First-principles data

compound	space group	method	result	experiment
triclinic Mn₁₃Si₂	P1̄, no. 2	r²SCAN	energy above hull 80 meV/atom; cohesive energy 3.49 eV/atom; states at Fermi level 0.64 per eV per atom; unenhanced Sommerfeld coefficient 22.8 mJ/(mol K²); density 6.50 g/cm³	-
La3Zn3In2	Cmcm	r²SCAN	energy above hull 48 meV/atom; cohesive energy 3.12 eV/atom; states at Fermi level 0.63 per eV per atom; unenhanced Sommerfeld coefficient 11.84 mJ/(mol K²); density 6.73 g/cm³	-
orthorhombic ScAlSi	Pnma, no. 62	r²SCAN	energy above hull 32 meV/atom; cohesive energy 4.68 eV/atom; states at Fermi level 0.30 per eV per atom; unenhanced Sommerfeld coefficient 2.13 mJ/(mol K²); density 3.25 g/cm³	-
orthorhombic EuHg₅	Cmmm, no. 65	r²SCAN	energy above hull 7 meV/atom; cohesive energy 1.07 eV/atom; states at Fermi level 0.49 per eV per atom; unenhanced Sommerfeld coefficient 6.84 mJ/(mol K²); density 12.35 g/cm³; formation energy with spin-orbit coupling -0.334 eV/atom	-
orthorhombic YSi	Cmcm, no. 63	r²SCAN	energy above hull 29 meV/atom; cohesive energy 5.27 eV/atom; states at Fermi level 0.56 per eV per atom; unenhanced Sommerfeld coefficient 2.66 mJ/(mol K²); density 4.45 g/cm³	YSi (Bf, Cmcm): density 4.5 g/cm³
tetragonal Mg₅ZrAg₄	P4/mmm, no. 123	r²SCAN	energy above hull 23 meV/atom; cohesive energy 2.72 eV/atom; states at Fermi level 0.37 per eV per atom; unenhanced Sommerfeld coefficient 8.7 mJ/(mol K²); density 5.64 g/cm³	-
tetragonal La₂PdPt₄Sb₃	P4̄m2, no. 115	r²SCAN	energy above hull 40 meV/atom; cohesive energy 5.17 eV/atom; states at Fermi level 0.45 per eV per atom; unenhanced Sommerfeld coefficient 10.7 mJ/(mol K²); density 11.52 g/cm³; formation energy with spin-orbit coupling -0.913 eV/atom	-
tetragonal Sr₂Ni₄InSn₃	P4̄m2, no. 115	r²SCAN	energy above hull 36 meV/atom; cohesive energy 3.82 eV/atom; states at Fermi level 0.64 per eV per atom; unenhanced Sommerfeld coefficient 15.1 mJ/(mol K²); density 7.05 g/cm³; formation energy with spin-orbit coupling -0.381 eV/atom	-
tetragonal SrLaPt	P4/mmm, no. 123	r²SCAN	energy above hull 14 meV/atom; cohesive energy 4.65 eV/atom; states at Fermi level 0.69 per eV per atom; unenhanced Sommerfeld coefficient 4.86 mJ/(mol K²); density 6.54 g/cm³; formation energy with spin-orbit coupling -0.808 eV/atom	-
monoclinic Ca₃NpHf₂N₆	C2/m, no. 12	r²SCAN	energy above hull 18 meV/atom; cohesive energy 6.04 eV/atom; states at Fermi level 0.09 per eV per atom; unenhanced Sommerfeld coefficient 2.5 mJ/(mol K²); density 8.06 g/cm³; formation energy with spin-orbit coupling -1.705 eV/atom	-
Ca2IrGa	R3m	r2SCAN+rVV10	energy above hull 64 meV/atom; cohesive energy 4.25 eV/atom; states at Fermi level 0.65 per eV per atom; unenhanced Sommerfeld coefficient 6.12 mJ/(mol K²); density 5.06 g/cm³; formation energy with spin-orbit coupling -0.474 eV/atom	-
tetragonal ZrSiSb	P4/nmm, no. 129	r²SCAN	energy above hull 21 meV/atom; cohesive energy 4.93 eV/atom; states at Fermi level 0.33 per eV per atom; unenhanced Sommerfeld coefficient 2.34 mJ/(mol K²); density 6.55 g/cm³; formation energy with spin-orbit coupling -0.633 eV/atom	-
trigonal Sr₃Ti₂NbO₉	P3̄m1, no. 164	r2SCAN+U	energy above hull 0.0 meV/atom; states at Fermi level 0.21 per eV per atom; unenhanced Sommerfeld coefficient 7.5 mJ/(mol K²); density 5.33 g/cm³	-
VCrMnGa	F-43m	r²SCAN	energy above hull 10 meV/atom; cohesive energy 3.78 eV/atom; states at Fermi level 0.15 per eV per atom; unenhanced Sommerfeld coefficient 1.40 mJ/(mol K²); density 7.27 g/cm³	-
orthorhombic Eu₃Mg₅Si₅	Pnma, no. 62	r²SCAN	energy above hull 0.0 meV/atom; cohesive energy 3.41 eV/atom; states at Fermi level 0.14 per eV per atom; unenhanced Sommerfeld coefficient 4.3 mJ/(mol K²); density 4.16 g/cm³	-
tetragonal CaHfRh₂	P4/mmm, no. 123	r²SCAN	energy above hull 0.0 meV/atom; cohesive energy 5.61 eV/atom; states at Fermi level 0.36 per eV per atom; unenhanced Sommerfeld coefficient 3.40 mJ/(mol K²); density 9.50 g/cm³; formation energy with spin-orbit coupling -0.778 eV/atom	-